{"compound": "AgPtBr2F4", "space_group": "C2/m", "method": "r2SCAN", "volume-normalized absorption cross section of a small nanosphere in water (400–700 nm) [μm²/μm³]": 15, "volume-normalized absorption cross section of a small nanosphere in water (700–1350 nm) [μm²/μm³]": 11}
{"compound": "Cu3RuO6", "space_group": "R-3", "method": "r2SCAN+U", "3d orbital population per Cu atom (occupied states)": 9.2, "band center ε_3d − EF of occupied Cu states [eV]": -3.73, "4d orbital population per Ru atom (occupied states)": 5.5, "band center ε_4d − EF of occupied Ru states [eV]": -4.75, "2p orbital population per O atom (occupied states)": 4.9, "band center ε_2p − EF of occupied O states [eV]": -3.58}
{"compound": "CuAlAsO", "space_group": "P4/nmm", "method": "r2SCAN", "mean Bader atomic volume of copper [Å^3]": 11.9, "mean Bader atomic volume of aluminum [Å^3]": 6.2, "mean Bader atomic volume of arsenic [Å^3]": 23.7, "mean Bader atomic volume of oxygen [Å^3]": 12.4}
{"compound": "NaYbSe2", "space_group": "P6_3/mmc", "method": "r2SCAN+rVV10", "5d orbital population per Yb atom (occupied states)": 2.0, "4f orbital population per Yb atom (occupied states)": 13.3, "band center ε_4f − EF of occupied Yb states [eV]": -1.48, "4p orbital population per Se atom (occupied states)": 4.8, "band center ε_4p − EF of occupied Se states [eV]": -1.79}
{"compound": "cubic Pt(110)/trigonal La2O3(0001) junction, lattice match 3", "method": "r2SCAN+rVV10", "remark": "this method failed a lab check: work of separation", "ideal work of separation [J/m²]": 1.58}
{"compound": "KCaCrBr6", "space_group": "P-31c", "method": "r2SCAN+U+rVV10", "saturation magnetisation μ_0M_s [T]": 0.12}
{"compound": "Sr2Ru2BP2", "space_group": "C2/m", "method": "r2SCAN", "magnitude of the Ru quadrupole coupling constant [MHz]": 46.4, "max. NQR freq. (Ru) [MHz]": 13.9, "EFG tensor eigenvalue Vzz for B [×10²¹ V/m²]": -2.08, "EFG asymmetry parameter η at the B site": 0.23, "magnitude of the B quadrupole coupling constant [MHz]": 2.04, "max. NQR freq. (B) [MHz]": 1.03}
{"compound": "Y3AsP2", "space_group": "P-3m1", "method": "r2SCAN", "Drude plasma energy ħΩ_p [eV]": 1.72, "RMS Fermi velocity [×10⁵ m/s]": 5.85, "λ × ρ0 [×10⁻¹⁶ Ω m²]": 98.7, "plasma frequency along the direction where it is lowest [eV]": 1.71, "largest principal plasma frequency [eV]": 1.73, "ρλ product along the best axis [×10⁻¹⁶ Ω m²]": 98.1}
{"compound": "Ti3N2S", "space_group": "P6_3/mmc", "method": "r2SCAN", "formation enthalpy [eV per atom]": -1.8}
{"compound": "Ti4RuCu", "space_group": "P4/mmm", "method": "r2SCAN", "Ti 3d partial density of states at the Fermi level per eV per Ti atom": 0.64, "Ru 4d partial density of states at the Fermi level per eV per Ru atom": 0.28, "Cu 3d partial density of states at the Fermi level per eV per Cu atom": 0.098}
{"compound": "Ti3Ni4Bi4", "space_group": "I-42m", "method": "r2SCAN", "elastic constant C11 [GPa]": 183, "elastic constant C12 [GPa]": 74.9, "elastic constant C13 [GPa]": 72.9, "elastic constant C33 [GPa]": 177, "elastic constant C44 [GPa]": 54.6, "elastic constant C66 [GPa]": 58.1}
{"compound": "Ra3Am2O5Te", "space_group": "Pmmm", "method": "r2SCAN shifted to the HSE06 gap", "static index of refraction (electronic only)": 2.10, "high-frequency dielectric constant ε∞": 4.42, "real part of the complex refractive index at 589 nm": 2.17, "long-wavelength refractive-index anisotropy": 0.060, "Δn(589 nm)": 0.076, "energy at which direct absorption first reaches 1 per micrometre [eV]": 3.09}
{"compound": "KHg2NbMo2Te3Se3", "space_group": "P31m", "method": "r2SCAN+rVV10", "formation enthalpy [eV per atom]": -0.6}
{"compound": "Mg2Pd5Pt5", "space_group": "C2/m", "method": "r2SCAN", "density of states at the Fermi energy including spin-orbit interaction [per eV per atom]": 0.95}
{"compound": "Ba3As14", "space_group": "P2_1/c", "system": "As vacancy, crystallographic site 4e, x/a = 0.34, y/b = 0.72, z/c = 0.72", "method": "r2SCAN+rVV10 with HSE06 band edges", "remark": "further charges may be stable", "(0/−) CTL above the VBM [eV]": 0.87, "(0/−) CTL below the CBM [eV]": 0.89, "(−/3−) CTL above the VBM [eV]": 1.55, "(−/3−) CTL below the CBM [eV]": 0.21}
{"compound": "Mg2Ag5Sn2", "space_group": "Amm2", "method": "r2SCAN", "volume-normalized absorption cross section of a small nanosphere in water (400–700 nm) [μm²/μm³]": 11, "volume-normalized absorption cross section of a small nanosphere in water (700–1350 nm) [μm²/μm³]": 3.6}